{"formula": "Hg2SeS", "sg": "C2/m, no. 12", "xc": "r2SCAN", "cell volume V [Å³]": 399.7, "number of atoms in the cell": 16}
{"formula": "PbSnAu2Ag2O4", "sg": "C2, no. 5", "xc": "HSE06", "cell volume V (20 atoms) [Å³]": 355.5}